Simulation summary

Crystal; Space group; Functional; Wavelength (dip in reflectance) [nm]; Reflectance (dip in reflectance) [%]
Ti₂CuB₂; Cmmm, no. 65; r2SCAN; 440; 41
ZrPtCuZn; F-43m; r2SCAN; 590; 32
LaCuI; P3̄m1, no. 164; r2SCAN+rVV10; 580; 16
Sr₂AlO₄; I4/mmm, no. 139; r2SCAN; 600; 13
ReTcO6; Fm-3m; r2SCAN; 610; 3
HfPdAu4; C2/m; r2SCAN; 480; 47
HoPdSn; P6̄2m, no. 189; r2SCAN; 470; 41
Ca3Au7Si4; Imm2; r2SCAN; 560; 50
Pd₆Ag₂P; Fm3̄m, no. 225; r2SCAN; 500; 40
Ag₂Zn₄Al; R3̄m, no. 166; r2SCAN; 440; 81
AuSb; Fm-3m; r2SCAN; 540; 73
Pd₃S₄; Fd3̄m, no. 227; r2SCAN; 440; 39
CaAg₃Zn₂; P6₃/mmc, no. 194; r2SCAN; 410; 38
Sc₃AsN; Cmcm, no. 63; r2SCAN; 540; 29
MgPt₄Zn₂Ge; P4/mmm, no. 123; r2SCAN; 400; 45
Ca₂Ni₂Au; Immm, no. 71; r2SCAN; 630; 50
Y₆PSe₃S₂; C2/m, no. 12; r2SCAN; 440; 11
Y₃Pt₇Ge₂; Cmmm, no. 65; r2SCAN; 520; 47
Ni3ZnC; Pm-3m; r2SCAN; 390; 30
Mg₃Au₄Ga₂; C2/m, no. 12; r2SCAN; 530; 60
BaMgAu₂Sn; I4̄m2, no. 119; r2SCAN; 470; 50
Sc₂ZrNiIr₂Al₃; Amm2, no. 38; r2SCAN; 620; 52
Hf₂AlSi₃; Amm2, no. 38; r2SCAN; 610; 48
SrCaIr₂N₂; P4̄m2, no. 115; r2SCAN; 550; 34
YAu₃Al₃; P2₁/m, no. 11; r2SCAN; 600; 50
SrPdCuSn2; I-4m2; r2SCAN; 520; 39
YRhPdSn; F4̄3m, no. 216; r2SCAN; 400; 33
Sr₂SbAs₂; P4/mbm, no. 127; r2SCAN+rVV10; 630; 44
La₄SiN₂; Cmcm, no. 63; r2SCAN; 510; 35
InBi (indium monobismuthide); P4/nmm, no. 129; r2SCAN+rVV10; 410; 54
TiNbSi; P6̄2m, no. 189; r2SCAN; 440; 41
Fe₂NiGa; I4/mmm, no. 139; r2SCAN; 390; 44